Computed values

## langbeinite-type Cs2Ni2Mo3O12, temperature: 300, mass of: Cs, mass: 23.0
Boltzmann equation in r²SCAN+U, with Cs's mass set to 23 results
remark: without scattering by spins
r2SCAN+U phonon thermal conductivity in the b direction at 300 K from the Boltzmann transport equation with one element's atomic mass changed: 1.03 W/m·K
phonon thermal conductivity in the c direction at 300 K from the BTE with r2SCAN+U force constants and an artificial mass for one element: 1.03 W/m·K